Simulation summary

Task: estimate the r²SCAN result for Sc6MnIn2 (P-62m, hexagonal).
Answer: E_hull 44 meV atom⁻¹, E_coh per atom 3.89 eV per atom, density of states at the Fermi energy 0.71 per eV per atom, γ_bare 15.03 mJ/(mol K²) and ρ_calc 4.46 g/cm^3

Task: estimate the r²SCAN result for Y2Ni15Ru2 (R-3m, rhombohedral).
Answer: E_hull 33 meV atom⁻¹, E_coh per atom 4.92 eV per atom, density of states at the Fermi energy 0.97 per eV per atom, γ_bare 43.3 mJ/(mol K²) and ρ_calc 8.74 g/cm^3

Q: What does r²SCAN give for MgIrPtAl (F-43m)?
A: The E_hull is 102 meV atom⁻¹, the E_coh per atom is 5.40 eV per atom, the density of states at the Fermi energy is 0.34 per eV per atom, the γ_bare is 3.20 mJ/(mol K²), the ρ_calc is 12.8 g/cm^3 and the formation energy with SOC is -0.845 eV per atom.

Q: What does r²SCAN give for Mn6N (C2/m, monoclinic)?
A: The E_hull is 6 meV atom⁻¹, the E_coh per atom is 3.67 eV per atom, the density of states at the Fermi energy is 0.61 per eV per atom, the γ_bare is 10.08 mJ/(mol K²) and the ρ_calc is 6.19 g/cm^3.

Task: estimate the r²SCAN result for Hf2CoIr2CuGa2 (P-4m2, tetragonal).
Answer: E_hull 61 meV atom⁻¹, E_coh per atom 5.79 eV per atom, density of states at the Fermi energy 0.40 per eV per atom, γ_bare 7.60 mJ/(mol K²), ρ_calc 13.81 g/cm^3 and formation energy with SOC -0.634 eV per atom

Q: What does r²SCAN give for Ca2Au2Pb (P4/mbm, tetragonal)?
A: The E_hull is 0.0 meV atom⁻¹, the E_coh per atom is 3.53 eV per atom, the density of states at the Fermi energy is 0.37 per eV per atom, the γ_bare is 4.35 mJ/(mol K²), the ρ_calc is 9.09 g/cm^3 and the formation energy with SOC is -0.770 eV per atom.

Task: estimate the r²SCAN result for Mg5NiPd6 (Immm, orthorhombic).
Answer: E_hull 39 meV atom⁻¹, E_coh per atom 3.74 eV per atom, density of states at the Fermi energy 0.41 per eV per atom, γ_bare 11.6 mJ/(mol K²) and ρ_calc 7.51 g/cm^3

Task: estimate the r²SCAN result for BaAu6Sb2 (P4/mmm, tetragonal).
Answer: E_hull 62 meV atom⁻¹, E_coh per atom 3.38 eV per atom, density of states at the Fermi energy 0.25 per eV per atom, γ_bare 5.22 mJ/(mol K²), ρ_calc 12.34 g/cm^3 and formation energy with SOC -0.302 eV per atom

Q: What does r²SCAN give for Ba4Ag2O (I4/mmm, tetragonal)?
A: The E_hull is 61 meV atom⁻¹, the E_coh per atom is 3.28 eV per atom, the density of states at the Fermi energy is 0.75 per eV per atom, the γ_bare is 12.39 mJ/(mol K²) and the ρ_calc is 5.25 g/cm^3.

Q: What does r²SCAN give for Hf3Cu4Ga2 (P-62m, hexagonal)?
A: The E_hull is 8 meV atom⁻¹, the E_coh per atom is 4.85 eV per atom, the density of states at the Fermi energy is 0.40 per eV per atom, the γ_bare is 8.55 mJ/(mol K²), the ρ_calc is 11.04 g/cm^3 and the formation energy with SOC is -0.363 eV per atom.

Q: What does r²SCAN give for V3AuN (Pm-3m)?
A: The E_hull is 0.0 meV atom⁻¹, the E_coh per atom is 5.17 eV per atom, the density of states at the Fermi energy is 0.72 per eV per atom, the γ_bare is 8.55 mJ/(mol K²), the ρ_calc is 9.48 g/cm^3 and the formation energy with SOC is -0.750 eV per atom.

Task: estimate the r²SCAN result for ScZr2InC (P4/mmm, tetragonal).
Answer: E_hull 20 meV atom⁻¹, E_coh per atom 5.79 eV per atom, density of states at the Fermi energy 0.46 per eV per atom, γ_bare 5.40 mJ/(mol K²) and ρ_calc 6.22 g/cm^3

Task: estimate the r²SCAN result for Sc3PdPt2Ga3 (P-62m).
Answer: E_hull 0.0 meV atom⁻¹, E_coh per atom 5.09 eV per atom, density of states at the Fermi energy 0.58 per eV per atom, γ_bare 12.42 mJ/(mol K²), ρ_calc 9.04 g/cm^3 and formation energy with SOC -1.076 eV per atom

Task: estimate the r²SCAN result for Mg2Ga5 (C2/m, monoclinic).
Answer: E_hull 103 meV atom⁻¹, E_coh per atom 2.55 eV per atom, density of states at the Fermi energy 0.32 per eV per atom, γ_bare 5.32 mJ/(mol K²) and ρ_calc 5.22 g/cm^3

Task: estimate the r²SCAN result for CoRh4CuGa2 (P4/mmm, tetragonal).
Answer: E_hull 27 meV atom⁻¹, E_coh per atom 4.91 eV per atom, density of states at the Fermi energy 0.46 per eV per atom, γ_bare 8.64 mJ/(mol K²) and ρ_calc 10.66 g/cm^3

Task: estimate the r²SCAN result for NiPS (P2_1/c, monoclinic).
Answer: E_hull 92 meV atom⁻¹, E_coh per atom 4.03 eV per atom, density of states at the Fermi energy 0.46 per eV per atom, γ_bare 3.24 mJ/(mol K²) and ρ_calc 4.25 g/cm^3

Task: estimate the r2SCAN+rVV10 result for BaSbCl (P21/m).
Answer: E_hull 0.0 meV atom⁻¹, E_coh per atom 4.09 eV per atom, density of states at the Fermi energy 0.006 per eV per atom, γ_bare 0.039 mJ/(mol K²), ρ_calc 5.16 g/cm^3 and formation energy with SOC -1.977 eV per atom

Q: What does r²SCAN give for Ca5Bi (Cmmm, orthorhombic)?
A: The E_hull is 114 meV atom⁻¹, the E_coh per atom is 2.47 eV per atom, the density of states at the Fermi energy is 0.64 per eV per atom, the γ_bare is 9.00 mJ/(mol K²), the ρ_calc is 3.14 g/cm^3 and the formation energy with SOC is -0.336 eV per atom.

Task: estimate the r²SCAN result for SrMg2Ga4 (Immm, orthorhombic).
Answer: E_hull 45 meV atom⁻¹, E_coh per atom 2.70 eV per atom, density of states at the Fermi energy 0.37 per eV per atom, γ_bare 6.09 mJ/(mol K²) and ρ_calc 4.40 g/cm^3

Q: What does r²SCAN give for LaRh2GaP (P4/nmm)?
A: The E_hull is 51 meV atom⁻¹, the E_coh per atom is 5.29 eV per atom, the density of states at the Fermi energy is 0.68 per eV per atom, the γ_bare is 8.05 mJ/(mol K²) and the ρ_calc is 8.40 g/cm^3.

Q: What does r²SCAN give for La2Cu7Zn2Al (P2/m, monoclinic)?
A: The E_hull is 2 meV atom⁻¹, the E_coh per atom is 3.74 eV per atom, the density of states at the Fermi energy is 0.49 per eV per atom, the γ_bare is 13.7 mJ/(mol K²) and the ρ_calc is 7.47 g/cm^3.

Q: What does r²SCAN give for Pd5Ga2Al (Pbam, orthorhombic)?
A: The E_hull is 13 meV atom⁻¹, the E_coh per atom is 4.42 eV per atom, the density of states at the Fermi energy is 0.36 per eV per atom, the γ_bare is 6.80 mJ/(mol K²) and the ρ_calc is 10.04 g/cm^3.

Task: estimate the r²SCAN result for Ba5Sr2Mg (Pmc2_1, orthorhombic).
Answer: E_hull 31 meV atom⁻¹, E_coh per atom 1.94 eV per atom, density of states at the Fermi energy 0.91 per eV per atom, γ_bare 17.12 mJ/(mol K²) and ρ_calc 3.15 g/cm^3

Q: What does r²SCAN give for VFeCoSi (F-43m, cubic)?
A: The E_hull is 33 meV atom⁻¹, the E_coh per atom is 5.10 eV per atom, the density of states at the Fermi energy is 0.29 per eV per atom, the γ_bare is 2.72 mJ/(mol K²) and the ρ_calc is 7.27 g/cm^3.